Simulation summary

Within r²SCAN, In3 Li3 Ni2 O8 (space group F222, No. 22) is found to have a volume of the conventional unit cell (64 atoms) of 659.8 Å³.

manganese(II) sulfide (space group Cmc2₁, No. 36) was studied in GGA-PBEsol, where its volume of the conventional unit cell equals 154.8 Å³, its number of formula units Z equals 4 and its volume per atom equals 19.35 Å³.

Within r²SCAN, Cd1 Mg1 Se1 Te1 (space group R3m, No. 160) is found to have a volume of the conventional unit cell (hexagonal axes) of 369.6 Å³ and a number of formula units Z of 3.

Within r²SCAN, Ge3 Ir6 Si1 W2 (space group I4mm, No. 107) is found to have a volume of the conventional unit cell (24 atoms) of 345.0 Å³.